First-principles data

Calculations on AgIn10S16Zn in P-4m2, #115 with DFT-r2SCAN yield an energy above the convex hull of 11 meV atom⁻¹, a cohesion energy of 3.45 eV per atom, an electronic density of states at the Fermi level N(EF) of 0.13 per eV per atom, an unrenormalized Sommerfeld coefficient γ0 of 8.4 mJ/(mol K²) and a density of 4.74 g/cm³.
With DFT-r2SCAN, we obtain for Sr2LaIn in P4mm an energy above the convex hull of 109 meV atom⁻¹, a cohesion energy of 2.75 eV per atom, an electronic density of states at the Fermi level N(EF) of 0.89 per eV per atom, an unrenormalized Sommerfeld coefficient γ0 of 8.36 mJ/(mol K²) and a density of 4.25 g/cm³.